DFT-PBEsol predicts that NiAs-type magnesium telluride in #194 has a volume of the unit cell of 103.1 Å³ and a number of atoms in the cell of 4.
vdW-DF2 gives CoNiB2 in #31 a volume of the unit cell of 67.74 Å³ and a number of atoms in the cell of 8.
optPBE-vdW predicts that In2GeSTe2 in #156 has a volume of the unit cell (Z = 1) of 171.1 Å³.
vdW-DF-C09 predicts that ZrAgNi4 in F-43m has a volume of the unit cell (Z = 4) of 308.5 Å³.
r2SCAN+rVV10 predicts that Sr2RuN2 in I4/mmm has a volume of the unit cell of 189.5 Å³ and a number of formula units Z of 2.
DFT-r2SCAN predicts that Ti6Ni7 in #139 has a volume of the unit cell (26 atoms) of 341.4 Å³.
DFT (LDA) gives Ba4SbTe2Br in I4/mmm a volume of the unit cell (Z = 2) of 636.9 Å³.
PBE+D3(BJ) predicts that NbReS3Se in #156 has a volume of the unit cell (Z = 1) of 110.4 Å³.
MACE-MPA-0 (machine-learned potential) predicts that PdSn in #62 has a volume of the unit cell of 159.5 Å³ and a number of atoms in the cell of 8.
DFT-PBEsol gives Ca2ZnF6 in #71 a volume of the unit cell (Z = 2) of 220.6 Å³.
DFT-r2SCAN gives Ba2B3C15 in #194 a volume of the unit cell of 530.0 Å³ and a number of atoms in the cell of 40.
PET-OMat-S (machine-learned potential) gives Ni2Ag3 in #166 a volume of the unit cell (hexagonal axes) of 223.6 Å³, a number of formula units Z of 3 and a volume per atom of 14.91 Å³.